Calculated properties

* Sr2PtGe2 (C2/m): DFT (r2SCAN) CIELAB lightness L* 70, a* (CIELAB colour) -4, CIE 1976 b* coordinate 2, CIELAB chroma 5
* klockmannite copper(II) selenide: DFT (r2SCAN) Δa/a (%) per 1% ΔV/V 0.29, percent change in lattice parameter c per 1% change in volume 0.41
* Pb2CdI6 (P-31m): SCAN+rVV10 formation enthalpy -0.89 eV per atom
* ScAlP (I4/mmm): r2SCAN+rVV10 V/N 20.7 Å3/atom
* sulfur dioxide (SO2) (Aea2): MGGAC directionally averaged hole effective mass (harmonic mean) 1.940 mₑ
* amorphous SiO2/largely crystalline HfO2 with a mixed oxide layer of 75% Sr and 25% Y: DFT (r2SCAN) (remark: a learned potential made the glass) shift in threshold voltage -1.021 V, added thickness 2.497 Å, energy per cation relative to the crystalline oxide -0.836 eV
* amorphous Ta44Si37Hf19 oxide: r2SCAN+rVV10 (remark: a learned potential made the glass) mean Z*_Hf 4.93 e, mean Z*_O -2.13 e, mean Z*_Si 3.68 e, mean Z*_Ta 5.61 e
* C2AS (Ca2Al2SiO7) (P21): r2SCAN+U ΔSCF, scaled to measurement est. first 4f-to-5d transition energy of Ce(III) in absorption 3.45 eV
* MgAuGa5 (P4/mmm): DFT (r2SCAN) formation enthalpy -0.04 eV per atom
* Sr4GeBr4 (C2/m): r2SCAN+rVV10 V/N 35.5 Å3/atom
* Cu2SiTe4 (I-42m), iodine atom occupying a tellurium lattice site (ITe), 5% I substitution: DFT (PBEsol) density of states within about 0.4 eV of the Fermi energy 0.550 states/eV per atom
* MgIn2SnO6 (R3), (10-14) surface: DFT (r2SCAN) (remark: may be polar) surface energy per unit area 1.44 J/m^2
* TbIr3B2 (P6/mmm): DFT (r2SCAN) (remark: metallic, and in good metals electrons carry most of the heat) electronic contribution to the thermal conductivity at 300 K (Wiedemann–Franz law) 15 W/m·K, Pugh's ductility index (B/G) 1.97, compressional wave velocity 5.33 km/s, S-wave velocity V_S 2.93 km/s, Debye-averaged speed of sound 3.27 km/s, Θ_D 410 K, minimum lattice thermal conductivity κ_min 1.1 W/m·K
* WRu4 (I4/m), using the WAl4 cell parameters: DFT (r2SCAN) density of states within about 0.2 eV of the Fermi energy 1.151 states/eV per atom, elastic stiffness constant C11 209.8 GPa, elastic stiffness constant C12 -10.50 GPa, elastic stiffness constant C13 248.7 GPa, elastic stiffness constant C33 347.9 GPa, elastic stiffness constant C44 167.0 GPa
* a-Zr16.67Si16.67O66.67, arsenic atom occupying a silicon site (AsSi), avg. over sites: hybrid DFT (HSE06) (remark: this method missed its lab check; a learned potential made the glass) E_vert(0→+1) referenced to the valence band maximum 1.07 eV, unrelaxed charge transition level, energy below E_CBM, 0 → +1 in the 0 geometry 4.50 eV, E_vert(0→-1) referenced to the valence band maximum 4.56 eV, unrelaxed charge transition level, energy below E_CBM, 0 → -1 in the 0 geometry 1.00 eV, E_vert(-1→0) referenced to the valence band maximum 0.43 eV, unrelaxed charge transition level, energy below E_CBM, -1 → 0 in the -1 geometry 5.14 eV
* La2Pt4GaSb3 (P-4m2): DFT (r2SCAN) 4s-projected electron count per Ga site in the occupied bands 1.3, normalized first moment of the occupied Ga 4s projected density of states about E_F -6.64 eV, 4p-projected electron count per Ga site in the occupied bands 2.2, normalized first moment of the occupied Ga 4p projected density of states about E_F -3.32 eV, 5s-projected electron count per Sb site in the occupied bands 1.5, normalized first moment of the occupied Sb 5s projected density of states about E_F -10.45 eV
* C2H3P5O2 (P212121): HSE06+D3(BJ) calculated VBM–CBM gap 1.72 eV
* Pt2BiSb3 (R-3): DFT (r2SCAN) total magnetic moment per atom 0.00 μ_B/atom
* hafnium titanate (HfTiO4) (P21212), hole transport: HSE06 + SOC Seebeck coefficient α for a doping density of 1e+18/cm³ at 300 K 663 uV/K, Seebeck coefficient α for a doping density of 1e+19/cm³ at 300 K 466 uV/K, Seebeck coefficient α for a doping density of 1e+20/cm³ at 300 K 280 uV/K, Seebeck coefficient α for a doping density of 1e+21/cm³ at 300 K 130 uV/K
* Ni(NO3)2·2H2O (P21/c): r2SCAN+U+rVV10 1D u_rms(Ni) at 0 K 0.044 Å, 1D u_rms(N) at 0 K 0.054 Å, 1D u_rms(H) at 0 K 0.155 Å, 1D u_rms(O) at 0 K 0.067 Å
* Ga5AlN4P2 (P3m1): DFT-LDA (remark: doubtful: it includes the strain energy of another functional's geometry) formation enthalpy -0.53 eV per atom
* K4AuBrCl2 (P2/m): r2SCAN+rVV10 energy above the hull (EAH) 41 meV/atom, cohesive energy 3.12 eV per atom, mass per unit volume 3.20 g/cc, E_form (SOC) -1.647 eV per atom
* KSr2TiCl8 (P2/m): r2SCAN+U+rVV10 magnetization 0.033 T
* NdAsS (Pnma): DFT (r2SCAN) stiffness coefficient c44 83.7 GPa, stiffness coefficient c55 41.0 GPa, stiffness coefficient c66 41.5 GPa
* MgCdTe2 (Pmn21): r2SCAN+rVV10 1D u_rms(Mg) at 298 K 0.153 Å, 1D u_rms(Cd) at 298 K 0.164 Å, 1D u_rms(Te) at 298 K 0.142 Å
* VNi2Ir (P4/mmm), (111) surface: RPA, on RPBE's structures CO adsorption energy E_ads calculated within the random-phase approximation (RPA) -1.40 eV
* TaNb2 (Cmmm): PET-OMat-S (machine-learned potential) minimum optical phonon frequency ω_min at the Γ point (imaginary modes negative) 86.46 cm^-1
* Ti2S3 (C2/m): hybrid DFT (HSE06) m_e* 0.59 mₑ
* C14H28CoN2O12 (P-1): r2SCAN+U+rVV10 electron effective mass m_n* (density of states) 15 mₑ, effective DOS N_c (T = 300 K) 1.4e+21 cm⁻³, E(next same-spin CB) − E(lowest CB) 0.00 eV, energy offset to the CBM of the other spin channel 0.01 eV, density of states effective mass of holes 14 mₑ, effective density of states at the valence band edge at 300 K 1.3e+21 cm⁻³
* marcasite iron disulfide (Pnnm), Fe/S site exchange, charge: 0: DFT (r2SCAN) formation energy of a pair of neighbouring anti-site defects 6.30 eV
* Sr3Pd7Pt2 (R-3m): DFT (r2SCAN) imaginary part of the interband dielectric function at 3 eV 10, imaginary part of the interband dielectric function at 5 eV 5.1
* copper aluminum ditelluride (CuAlTe2) (R3m), uniaxial strain ε = +4.5% along [1-100]: DFT (r2SCAN) minimum optical phonon frequency ω_min at the Γ point (imaginary modes negative) 42.11 cm^-1